Computed values

Crystal & Symmetry & Case & Method & Remark & Result \\
\hline
Zn$_3$BeSeTe$_3$ & Cm, monoclinic & - & DFT (PBEsol) & doubtful & one-third of the trace of the high-frequency dielectric tensor 8.196; long-wavelength index of refraction (isotropic average) 2.863 \\
La-In-Al compound La$_5$In$_4$Al & P4/mmm, tetragonal & - & r2SCAN meta-GGA & - & volume-specific absorption cross-section σ$_{abs}$/V of a small sphere in H₂O (400–700 nm) 17 μm²/μm³; volume-specific absorption cross-section σ$_{abs}$/V of a small sphere in H₂O (700–1350 nm) 3.8 μm²/μm³ \\
Cs$_4$PaNp$_3$S$_{12}$ (cesium protactinium neptunium sulfide) & Im$\bar{3}$m, cubic & - & HSE06 hybrid DFT & - & calculated single-spin-channel band gap 2.57 eV \\
BeZnGe$_2$N$_4$ & I$\bar{4}$, tetragonal & - & r2SCAN meta-GGA & signs depend on the cell's orientation & electronic contribution to the Pockels coefficient r$_{41}$ 0.66 pm/V; electronic contribution to the Pockels coefficient r$_{63}$ 0.68 pm/V; electronic contribution to the Pockels coefficient r$_{13}$ -0.04 pm/V; electronic contribution to the Pockels coefficient r$_{51}$ -0.04 pm/V \\
Na$_4$TaNb$_3$N$_8$ (sodium tantalum niobium nitride) & R$\bar{3}$m, rhombohedral & - & r2SCAN meta-GGA & - & effective mass of electrons in the (001) plane 0.61 m_e; electron effective mass m$_e$* along the c direction 1.3 m_e \\
Mg-Pt-Zn compound MgPt$_2$Zn & P4/mmm, tetragonal & - & DFT (PBEsol) & - & lowest zone-center optical phonon frequency (negative if imaginary) 113.7 1/cm; ρ$_{ph}$(300 K) in the ab plane 4.704 micro-ohm cm; phonon-limited resistivity along the c axis at room temperature 2.959 micro-ohm cm; electron-phonon coupling strength λ 0.146; average distance an electron travels between collisions at room temperature 32.91 nm \\
Ba-Zn compound Ba$_4$Zn$_3$ & R$\bar{3}$m, rhombohedral & - & r2SCAN meta-GGA & - & spontaneous magnetization 0.007 T; spin polarization ratio at the Fermi level 1 % \\
Ti-Pd-In compound Ti$_6$PdIn & Pm$\bar{3}$, cubic & - & r2SCAN meta-GGA & - & Ti–Ti nearest-neighbor distance 2.47 Å; shortest Ti–Pd distance 2.85 Å; shortest Ti–In distance 2.90 Å \\
K$_2$NaGdF$_6$ (potassium sodium gadolinium fluoride) & Fm$\bar{3}$m, cubic & - & r2SCAN meta-GGA & - & distance to the convex hull 71 meV atom⁻¹; cohesive energy E$_c$ 4.70 eV atom⁻¹; ρ$_{calc}$ 3.61 g/cc \\
fluorite calcium fluoride & - & O–O complex (O$_{F}$–O$_{F}$) & HSE06 hybrid DFT & - & (+/2+) thermodynamic transition level above the valence band edge 2.31 eV; (+/2+) thermodynamic transition level below the conduction band edge 7.14 eV; (0/+) thermodynamic transition level above the valence band edge 4.32 eV; (0/+) thermodynamic transition level below the conduction band edge 5.13 eV; (2-/0) thermodynamic transition level above the valence band edge 5.33 eV; (2-/0) thermodynamic transition level below the conduction band edge 4.12 eV \\
MnCrTa$_2$N$_2$ (manganese chromium tantalum nitride) & P4mm, tetragonal & - & r2SCAN meta-GGA & the magnetic order is undecided & magnetic moment 0.0 μB/atom \\
CaCsPSe$_4$ & P2$_1$/m, monoclinic & - & r2SCAN+rVV10 & - & ΔE(VB1–VB2) 0.06 eV \\
amorphous Al$_{40}$O$_{60}$ & - & F-for-O substitution (F$_{O}$) & HSE06 hybrid DFT & this method failed its lab check; a learned potential made the glass; often metastable & σ of ε(+1/0) − E$_{VBM}$ over sites 0.42 eV \\
Sr-Pd-Ga-Sn compound Sr$_2$Pd$_6$GaSn & C2/m, monoclinic & - & r2SCAN meta-GGA & - & imaginary part of the dielectric constant due to interband transitions at 3 eV 9.6; imaginary part of the dielectric constant due to interband transitions at 5 eV 3.9 \\
Ba$_2$LaAg$_5$Se$_6$ (barium lanthanum silver selenide) & C2/m, monoclinic & - & r2SCAN+rVV10 & - & average volume per atom 26 A^3/atom \\
TiIr$_3$/diamond (001) metal-semiconductor junction & - & - & r2SCAN meta-GGA & - & areal energy density of the interface 3.96 J/m^2 \\